AgCuOTe in P4/nmm by r²SCAN → number of electrons in occupied 4d states per Ag atom 9.8, centre of gravity of the occupied Ag 4d states with respect to the Fermi energy -4.35 eV, number of electrons in occupied 3d states per Cu atom 9.2, centre of gravity of the occupied Cu 3d states with respect to the Fermi energy -2.67 eV, number of electrons in occupied 2p states per O atom 5.2, centre of gravity of the occupied O 2p states with respect to the Fermi energy -4.09 eV
Ti2NbN3 in Immm, biaxial ε_∥ = -2%, (010) plane by r²SCAN → electronic density of states near the Fermi level (within about 0.2 eV) 0.412 states/eV per atom, elastic strain energy 20.11 meV per atom, avg. in-plane stress (+ = tension) -16.58 GPa